Simulation summary

Q: What does HSE06 give for Fe2CsS3 (Cmcm, #63)?
A: The theoretical band gap is 2.48 eV.

Task: estimate the r2SCAN+rVV10 result for Ba6Sb2N (Cmce, #64).
Answer: electrons outside the atoms per formula unit 0.56

Q: What does r2SCAN give for NdRh3B (Pm-3m)?
A: The plasma frequency is 3.70 eV, the rms Fermi velocity is 3.81 ×10⁵ m/s, the resistivity times mean free path is 16.6 ×10⁻¹⁶ Ω m² and the spin polarisation of current is -31 %.

Q: What does MACE-MPA-0 (machine-learned potential) give for Co2RhSc3 (P4/mmm, #123)?
A: The volume is 15.8 Å³ per atom.

Q: What does r2SCAN give for Ba5P3O12Br (P6_3/m, #176)?
A: The vibrational free energy (50 K) is 71 meV/atom, the vibrational free energy (100 K) is 68 meV/atom, the vibrational free energy (200 K) is 53 meV/atom, the vibrational free energy (298 K) is 31 meV/atom, the vibrational free energy (600 K) is -71 meV/atom and the vibrational free energy (1000 K) is -260 meV/atom.

Task: estimate the r2SCAN+rVV10 result for C6H16Cu2N2O12 (P-1).
Answer: nearest neighbours (H–O) 0.98 Å, nearest neighbours (H–C) 1.10 Å, nearest neighbours (C–O) 1.24 Å, nearest neighbours (N–C) 1.29 Å and nearest neighbours (N–Cu) 1.90 Å

Task: estimate the LDA result for stannite SnZnAg2S4 (at a pressure of 6 GPa).
Answer: theoretical smallest direct gap 0.185 eV

Q: What does r2SCAN+rVV10 with HSE06 band edges give for cubic AlAs(100) on top of cubic GaSb(110)?
A: The valence offset (film less substrate) is -0.90 eV and the conduction offset (film less substrate) is 0.47 eV.

Q: What does HSE06 + SOC give for positive charge carriers (holes) in TiCu2Ag2S4 (I-42m, #121)?
A: The highest power factor over relaxation time (with a coefficient of at least 100 microvolt per K, 300 K) is 14 ×10¹⁰ W/(m K² s).

Q: What does r2SCAN give for GaAgMgCa (F-43m, #216)?
A: The reflectance (450 nm) is 64 %, the reflectance (550 nm) is 73 %, the reflectance (633 nm) is 73 % and the reflectance (650 nm) is 73 %.

Task: estimate the r2SCAN result for SrSeO4 (I4_1/a, #88).
Answer: distance to the next valence band 0.00 eV

Task: estimate the r2SCAN result for Al2S3 (Pnma, #62).
Answer: electronic permittivity by r2SCAN 4.68